[DFT-r2SCAN] Ba12Sm4Co5Al3O30 (P1): compression modulus = 93 GPa
[r²SCAN+rVV10] Tl2YGaBr6 (R3): number of electrons in occupied 6s states per Tl atom = 2.0, occupied Tl 6s band center relative to the valence band maximum = -3.98 eV, number of electrons in occupied 6p states per Tl atom = 0.7, number of electrons in occupied 4d states per Y atom = 1.7, number of electrons in occupied 4s states per Ga atom = 1.9, occupied Ga 4s band center relative to the valence band maximum = -2.85 eV
[DFT-HSE06] Pb3(AsO4)Br3 (#160): computed lowest direct bandgap = 4.65 eV, computed Eg^SOC = 3.82 eV, computed Eg^dir (with SOC) = 3.87 eV
[r²SCAN+rVV10] CsSCN (#62): F_vib(50 K) = 70 meV atom⁻¹, F_vib(100 K) = 64 meV atom⁻¹, F_vib(200 K) = 41 meV atom⁻¹, F_vib(298 K) = 9 meV atom⁻¹, F_vib(600 K) = -124 meV atom⁻¹, F_vib(1000 K) = -355 meV atom⁻¹
[DFT-r2SCAN] intermetallic TiRuPtCu (#47): optical dielectric constant (real part, 633 nm) = 14, ε″(633 nm) = 45
[r²SCAN+rVV10] yttrium copper scandium telluride Y2CuScTe5 (#36): electron band mass = 0.45 m_e
[DFT-r2SCAN] intermetallic Nb3Mn2Ru (#123): unscreened plasma energy of the conduction electrons = 4.39 eV, minimum unscreened plasma energy over polarizations = 3.79 eV, first (lowest) plasmon energy = 10.78 eV, absorptance averaged over the solar spectrum in the opaque limit = 40 %, visible transmittance T_vis at a film thickness of 10 nm = 10 %, width of the photon-energy range with hyperbolic dispersion = 0.00 eV
[DFT-r2SCAN] intermetallic InAu3Sn3 (#148): length of lattice vector a = 8.091 Å, c = 18.52 Å, crystallographic density Dx = 10.07 g/cm³, average nearest-neighbor distance = 2.783 Å, min. internuclear distance = 2.762 Å